| formula | symmetry | system | theory | remark | result | experimental value |
|---|---|---|---|---|---|---|
| Ba3SrMg4F16 | Cm | - | DFT-r2SCAN | - | elastic constant C44 49.1 GPa; elastic constant C55 31.8 GPa; elastic constant C66 39.6 GPa; elastic constant C15 -5.4 GPa; elastic constant C25 -15.4 GPa; elastic constant C35 -4.6 GPa | - |
| ScIrF6 | R-3, no. 148 | - | r2SCAN + SOC | - | spin-orbit splitting energy Δ0 of the valence band 0.77 eV; VB spin splitting 0.00 meV; valence-band linear Rashba/Dresselhaus spin-splitting coefficient 0.00 eV Å; CB spin splitting 0.00 meV; CB spin-splitting coefficient α 0.00 eV Å | - |
| AgTeF5 | Pnma | - | r2SCAN+rVV10 | - | F 2p orbital occupancy per atom 5.6; occupied F 2p band center relative to the valence band maximum -4.06 eV | - |
| ScTi3Rh4 | P4/mmm | - | DFT-r2SCAN | - | interband ε2 at 0.5 eV 41; interband ε2 at 0.75 eV 31; interband ε2 at 1 eV 26; interband ε2 at 1.25 eV 28; interband ε2 at 1.5 eV 22; interband ε2 at 2 eV 15 | - |
| GaS | R-3m, no. 166 | holes | PBEsol on HSE06 bands | - | maximum phonon energy 46 meV | - |
| Fm-3m RbH(100) on Pnma SrCaSn(001) | - | - | r2SCAN+rVV10 with HSE06 band edges | - | valence band offset of RbH with respect to SrCaSn -3.40 eV; conduction band offset of RbH with respect to SrCaSn -0.115 eV | - |
| Mg8CuZn2 | C2/m, no. 12 | - | DFT-r2SCAN | - | interband ε2 at 3 eV 5.0; interband ε2 at 5 eV 1.3 | - |
| InGa3N4 | P3m1, no. 156 | - | r2SCAN with HSE06 band edges | - | p-type pinning level above the valence band edge 1.11 eV; n-type pinning energy below the conduction band minimum -1.50 eV | - |
| AlH3 | R-3c, no. 167 | - | DFT-r2SCAN | - | average LO phonon energy 140 meV | - |
| RuRh2Pt6 | C2/m, no. 12 | - | DFT-r2SCAN | - | average volume per atom 14.8 A^3/atom | - |
| ScTi2Rh2 | I4/mmm, no. 139 | - | DFT-r2SCAN | - | crystal density 6.35 g/cm^3; formation energy ΔEcp relative to the most competing phases 222 meV atom⁻¹; cohesive energy per atom 5.46 eV per atom; density of states at the Fermi energy 1.11 per eV per atom | - |
| Bi2Si3O9 | P63/m, no. 176 | O 1s | DFT-HSE06 | - | binding energy relative to the valence band maximum 527.90 eV | - |
| K2UW2O10 | Pnma, no. 62 | - | DFT-r2SCAN | - | principal component of the electric field gradient at the uranium site 85.2 ×10²¹ V/m²; U quadrupolar asymmetry parameter ηQ 0.53; principal component of the electric field gradient at the tungsten site -25.3 ×10²¹ V/m²; W quadrupolar asymmetry parameter ηQ 0.11 | - |
| Y2FeRh2Ir2B4 | Fmmm | - | DFT-r2SCAN | - | average Bader charge of Y 1.78 e; average Bader charge of Fe -0.13 e; average Bader charge of Rh -0.46 e; average Bader charge of Ir -0.94 e; average Bader charge of B -0.16 e | - |
| M-type HoTaO4 | - | N_O defect, 8f site at (0.24, 0.47, 0.21) | r2SCAN with HSE06 band edges | - | unpaired electron count at charge +3 0.00; unpaired electron count at charge +2 1; unpaired electron count at charge +1 0.00; unpaired electron count at charge 0 1; unpaired electron count at charge -1 0.00 | - |
| Ni2HfSb(11-20) surface | P63/mmc, no. 194 | nonmagnetic calculation | r2SCAN+rVV10 | - | vacuum work function 4.48 eV | - |
| SrZnNpO5 | C2/c, no. 15 | - | r2SCAN+U | - | magnitude of e²qQ/h at the Zn site 11.1 MHz; Zn NQR frequency ν_NQR (highest line) 3.26 MHz | - |
| VFeCo | I4mm, no. 107 | - | DFT-r2SCAN | - | principal component of the electric field gradient at the cobalt site -2.01 ×10²¹ V/m²; Co quadrupolar asymmetry parameter ηQ 0.00; magnitude of e²qQ/h at the Co site 20.4 MHz; Co NQR frequency ν_NQR (highest line) 4.37 MHz | - |
| SnGeO4 | Cmmm | holes | HSE06 + SOC | - | S (600 K, doping 1e+18 cm⁻³) 633 μV K⁻¹; S (600 K, doping 1e+19 cm⁻³) 436 μV K⁻¹; S (600 K, doping 1e+20 cm⁻³) 244 μV K⁻¹; S (600 K, doping 1e+21 cm⁻³) 93 μV K⁻¹ | - |
| Al2Ti2O7 | C2/c | at 6 GPa | TPSS | doubtful | orientationally averaged effective hole mass (harmonic average) 2.925 m0 | - |
| Ba3Ga2Al3 | Cmcm | - | DFT-r2SCAN | - | interband ε2 at 3 eV 13; interband ε2 at 5 eV 5.2 | - |
| B2 AlCo | Pm-3m, no. 221 | - | DFT (LDA) | doubtful | calculated band-gap energy 0.00 eV | band gap 0 eV (metallic, no gap) |
| RbMgMnCl6 | C2, no. 5 | - | r2SCAN + SOC | - | MAE per unit volume 0.25 MJ/m³; magneto-crystalline anisotropy energy E_MCA 0.40 meV per magnetic atom; spin magnetization μ₀M 0.18 T | - |
| Ca3AlAs3 | Pnma, no. 62 | - | DFT-r2SCAN | - | electronic part of the relative permittivity at the r²SCAN level 8.44 | - |